Computed values

[r2SCAN] DyPdGe (Imm2): ρλ along the worst axis = 53.7 ×10⁻¹⁶ Ω m²